DFT results

## monoclinic Ca₂MnO₆Ta in #11, calculated at 600 K
r2SCAN+U results
cubic force at classical thermal amplitudes (% of harmonic): 21
Γ_4ph as a percentage of Γ_total for heat-carrying phonons: 11
coherence contribution to lattice thermal conductivity in percent: 30